Calculated properties

Li1 Te2 U1 in #166
functional: HSE06
highest magnetic moment on any atom: 2.81 Bohr magnetons
net magnetization: 0.29 T
energetic preference for ferromagnetism over the lowest-lying alternative ordering: -1 meV per magnetic atom

Y6Co6Ni16Al in Fm-3m
functional: r2SCAN
highest magnetic moment on any atom: 1.85 Bohr magnetons
net magnetization: 0.38 T
Fermi-level spin polarization magnitude: 31 %
energetic preference for ferromagnetism over the lowest-lying alternative ordering: 33 meV per magnetic atom

Fe2 O4 Y1 in #166
functional: r2SCAN+U
highest magnetic moment on any atom: 3.62 Bohr magnetons
net magnetization: 0.00 T
Fermi-level spin polarization magnitude: 0.0 %
energetic preference for ferromagnetism over the lowest-lying alternative ordering: -9 meV per magnetic atom

F6 Na1 V2 in #13
functional: r2SCAN+U
remark: the magnetic order is undecided
highest magnetic moment on any atom: 1.87 Bohr magnetons
net magnetization: 0.50 T
Fermi-level spin polarization magnitude: 100 %
energetic preference for ferromagnetism over the lowest-lying alternative ordering: 0.0 meV per magnetic atom

O6 Th1 V2 in #12
functional: r2SCAN
highest magnetic moment on any atom: 0.74 Bohr magnetons
net magnetization: 0.00 T
energetic preference for ferromagnetism over the lowest-lying alternative ordering: -9 meV per magnetic atom

Cr1 I1 S4 Sb2 in #12
functional: r2SCAN+rVV10
highest magnetic moment on any atom: 2.77 Bohr magnetons
net magnetization: 0.00 T
energetic preference for ferromagnetism over the lowest-lying alternative ordering: -2 meV per magnetic atom

Zr5FeSn2 in I4/mcm
functional: r2SCAN
highest magnetic moment on any atom: 2.60 Bohr magnetons
net magnetization: 0.08 T
Fermi-level spin polarization magnitude: 29 %
energetic preference for ferromagnetism over the lowest-lying alternative ordering: 17 meV per magnetic atom

Co4 O8 Sr1 in #12
functional: r2SCAN+U
highest magnetic moment on any atom: 1.03 Bohr magnetons
net magnetization: 0.00 T
energetic preference for ferromagnetism over the lowest-lying alternative ordering: -20 meV per magnetic atom

Fe1 K3 O3 in #12
functional: r2SCAN
highest magnetic moment on any atom: 3.51 Bohr magnetons
net magnetization: 0.00 T
energetic preference for ferromagnetism over the lowest-lying alternative ordering: -93 meV per magnetic atom

Ba1 H6 Ru1 V1 in #43
functional: r2SCAN
highest magnetic moment on any atom: 1.83 Bohr magnetons
net magnetization: 0.32 T
energetic preference for ferromagnetism over the lowest-lying alternative ordering: 6 meV per magnetic atom

Co1 Cu1 O6 Se2 in #14
functional: r2SCAN+U
remark: the magnetic order is undecided
highest magnetic moment on any atom: 2.63 Bohr magnetons
net magnetization: 0.41 T
energetic preference for ferromagnetism over the lowest-lying alternative ordering: 0.0 meV per magnetic atom

Cu1 Mn1 Ni2 in #139
functional: PBE
highest magnetic moment on any atom: 3.21 Bohr magnetons
net magnetization: 0.00 T
Fermi-level spin polarization magnitude: 0.0 %
energetic preference for ferromagnetism over the lowest-lying alternative ordering: -35 meV per magnetic atom

Fe1 Ir3 Mn5 Pt1 in #109
functional: r2SCAN
highest magnetic moment on any atom: 3.66 Bohr magnetons
net magnetization: 0.00 T
Fermi-level spin polarization magnitude: 0.0 %
energetic preference for ferromagnetism over the lowest-lying alternative ordering: -295 meV per magnetic atom

Ba1 Fe1 O6 Ra1 W1 in #119
functional: r2SCAN
highest magnetic moment on any atom: 3.43 Bohr magnetons
net magnetization: 0.00 T
energetic preference for ferromagnetism over the lowest-lying alternative ordering: -9 meV per magnetic atom

Ca1 F6 Li2 Mn1 in #146
functional: r2SCAN+U
remark: the magnetic order is undecided
highest magnetic moment on any atom: 4.25 Bohr magnetons
net magnetization: 0.51 T
energetic preference for ferromagnetism over the lowest-lying alternative ordering: -0.3 meV per magnetic atom

Li2 Ni3 O8 Ru1 in #2
functional: r2SCAN+U
remark: the magnetic order is undecided
highest magnetic moment on any atom: 1.44 Bohr magnetons
net magnetization: 0.00 T
energetic preference for ferromagnetism over the lowest-lying alternative ordering: -16 meV per magnetic atom